First-principles data

Bi2HgSr2 [Cmc21, No. 36] by r2SCAN+rVV10 → absorption of a small sphere in water (400 to 700 nm) 10 μm²/μm³, absorption of a small sphere in water (700 to 1350 nm) 2.1 μm²/μm³
HfCuZn2 [Cmcm] by DFT (r2SCAN) → absorption of a small sphere in water (400 to 700 nm) 16 μm²/μm³, absorption of a small sphere in water (700 to 1350 nm) 4.8 μm²/μm³
SnFe4Hf [F-43m, No. 216] by DFT (r2SCAN) → absorption of a small sphere in water (400 to 700 nm) 13 μm²/μm³, absorption of a small sphere in water (700 to 1350 nm) 3.5 μm²/μm³
SnMo6Se8 [R-3] by DFT (r2SCAN) → absorption of a small sphere in water (400 to 700 nm) 7.4 μm²/μm³, absorption of a small sphere in water (700 to 1350 nm) 2.4 μm²/μm³
AlCuHo [P-62m, No. 189] by DFT (r2SCAN) → absorption of a small sphere in water (400 to 700 nm) 16 μm²/μm³, absorption of a small sphere in water (700 to 1350 nm) 5.6 μm²/μm³
CuCoTi4 [P4/mmm, No. 123] by DFT (r2SCAN) → absorption of a small sphere in water (400 to 700 nm) 14 μm²/μm³, absorption of a small sphere in water (700 to 1350 nm) 4.0 μm²/μm³
ZrRh2Zn [Fm-3m] by DFT (r2SCAN) → absorption of a small sphere in water (400 to 700 nm) 14 μm²/μm³, absorption of a small sphere in water (700 to 1350 nm) 4.3 μm²/μm³
InTaSe2 [P-6m2] by DFT (r2SCAN) → absorption of a small sphere in water (400 to 700 nm) 11 μm²/μm³, absorption of a small sphere in water (700 to 1350 nm) 6.9 μm²/μm³
Ag3RhMg4 [P4/mmm, No. 123] by DFT (r2SCAN) → absorption of a small sphere in water (400 to 700 nm) 19 μm²/μm³, absorption of a small sphere in water (700 to 1350 nm) 2.8 μm²/μm³
ScPdPtAl [F-43m] by DFT (r2SCAN) → absorption of a small sphere in water (400 to 700 nm) 29 μm²/μm³, absorption of a small sphere in water (700 to 1350 nm) 4.4 μm²/μm³
NbRuRhAu [Pmmm] by DFT (r2SCAN) → absorption of a small sphere in water (400 to 700 nm) 7.2 μm²/μm³, absorption of a small sphere in water (700 to 1350 nm) 2.4 μm²/μm³
PdY8Te4Se3 [R-3m, No. 166] by r2SCAN+rVV10 → absorption of a small sphere in water (400 to 700 nm) 22 μm²/μm³, absorption of a small sphere in water (700 to 1350 nm) 12 μm²/μm³
La2YTe4 [Imma] by r2SCAN+rVV10 → absorption of a small sphere in water (400 to 700 nm) 8.3 μm²/μm³, absorption of a small sphere in water (700 to 1350 nm) 7.0 μm²/μm³
RuMn [Pm-3m, No. 221] by DFT (r2SCAN) → absorption of a small sphere in water (400 to 700 nm) 10 μm²/μm³, absorption of a small sphere in water (700 to 1350 nm) 4.3 μm²/μm³
Mg5Y4 [I4/mmm, No. 139] by DFT (r2SCAN) → absorption of a small sphere in water (400 to 700 nm) 23 μm²/μm³, absorption of a small sphere in water (700 to 1350 nm) 4.9 μm²/μm³
CuAg6 [C2/m] by DFT (r2SCAN) → absorption of a small sphere in water (400 to 700 nm) 45 μm²/μm³, absorption of a small sphere in water (700 to 1350 nm) 0.43 μm²/μm³
MgAu12In3 [P4/mmm] by DFT (r2SCAN) → absorption of a small sphere in water (400 to 700 nm) 24 μm²/μm³, absorption of a small sphere in water (700 to 1350 nm) 2.5 μm²/μm³
Sc2SbO [Pmmn, No. 59] by DFT (r2SCAN) → absorption of a small sphere in water (400 to 700 nm) 14 μm²/μm³, absorption of a small sphere in water (700 to 1350 nm) 8.9 μm²/μm³
Ir3SrSi2 [Imma, No. 74] by DFT (r2SCAN) → absorption of a small sphere in water (400 to 700 nm) 19 μm²/μm³, absorption of a small sphere in water (700 to 1350 nm) 5.1 μm²/μm³
W4BaO12 [Im-3m, No. 229] by r2SCAN+U → absorption of a small sphere in water (400 to 700 nm) 2.3 μm²/μm³, absorption of a small sphere in water (700 to 1350 nm) 45 μm²/μm³
Al4Au3Sr2Ge [P-4m2, No. 115] by DFT (r2SCAN) → absorption of a small sphere in water (400 to 700 nm) 22 μm²/μm³, absorption of a small sphere in water (700 to 1350 nm) 4.7 μm²/μm³
Y2RhIr [P4/mmm] by DFT (r2SCAN) → absorption of a small sphere in water (400 to 700 nm) 25 μm²/μm³, absorption of a small sphere in water (700 to 1350 nm) 4.6 μm²/μm³
Zn4Au3Cu2 [C2/m, No. 12] by DFT (r2SCAN) → absorption of a small sphere in water (400 to 700 nm) 20 μm²/μm³, absorption of a small sphere in water (700 to 1350 nm) 1.9 μm²/μm³
Fe2Ti3Zr [P4/mmm, No. 123] by DFT (r2SCAN) → absorption of a small sphere in water (400 to 700 nm) 12 μm²/μm³, absorption of a small sphere in water (700 to 1350 nm) 4.6 μm²/μm³
Sr2Pt2Zn [C2/c] by DFT (r2SCAN) → absorption of a small sphere in water (400 to 700 nm) 22 μm²/μm³, absorption of a small sphere in water (700 to 1350 nm) 7.2 μm²/μm³
AgPt6Ta [P4/mmm, No. 123] by DFT (r2SCAN) → absorption of a small sphere in water (400 to 700 nm) 8.8 μm²/μm³, absorption of a small sphere in water (700 to 1350 nm) 3.4 μm²/μm³
cubic SnNi2U by DFT (r2SCAN) → absorption of a small sphere in water (400 to 700 nm) 16 μm²/μm³, absorption of a small sphere in water (700 to 1350 nm) 5.6 μm²/μm³
WAlSi [I4mm] by DFT (r2SCAN) → absorption of a small sphere in water (400 to 700 nm) 8.1 μm²/μm³, absorption of a small sphere in water (700 to 1350 nm) 6.1 μm²/μm³
ZnAgSrBa [F-43m, No. 216] by DFT (r2SCAN) → absorption of a small sphere in water (400 to 700 nm) 31 μm²/μm³, absorption of a small sphere in water (700 to 1350 nm) 11 μm²/μm³
BiPd14Y [P4/mmm, No. 123] by DFT (r2SCAN) → absorption of a small sphere in water (400 to 700 nm) 18 μm²/μm³, absorption of a small sphere in water (700 to 1350 nm) 4.3 μm²/μm³
PdMg5 [Cmmm, No. 65] by DFT (r2SCAN) → absorption of a small sphere in water (400 to 700 nm) 10 μm²/μm³, absorption of a small sphere in water (700 to 1350 nm) 4.2 μm²/μm³
Y3LaSr3Te8 [R-3m, No. 166] by r2SCAN+rVV10 → absorption of a small sphere in water (400 to 700 nm) 5.8 μm²/μm³, absorption of a small sphere in water (700 to 1350 nm) 10 μm²/μm³